Simulation summary

We ran GGA-PBEsol on Mo2WTaC4 (P3m1) and found that its unit cell volume (8 atoms) is 83.65 Å³. When strontium zinc oxide (SrZnO2) (P4/mmm) is calculated with r²SCAN, the unit cell volume is 55.07 Å³, the number of atoms in the cell is 4 and the volume per atom is 13.77 Å³. When AlP3 (R-3m) is calculated with r2SCAN+rVV10, the cell volume (hexagonal axes, 24 atoms) is 407.5 Å³. We ran revTPSS on Al2O3 (R3m) and found that its unit cell volume (hexagonal axes) is 137.5 Å³ and its number of atoms in the cell is 15. When Co3IrSi8 (C2/m) is calculated with r²SCAN, the unit-cell volume (24 atoms) is 315.8 Å³. When Pt2Mn (Immm) is calculated with r²SCAN (remark: not the ground state), the unit cell volume is 90.44 Å³, the number of atoms in the cell is 6 and the volume per atom is 15.07 Å³. When Mo7Zr4Ge6 (Im-3m) is calculated with GGA-PBEsol, the volume of the conventional unit cell (Z = 2) is 572.3 Å³. When Al2GaInN4 (P1) is calculated with GGA-PBE, the unit-cell volume is 194.5 Å³, the number of atoms in the cell is 16 and the volume per atom is 12.16 Å³.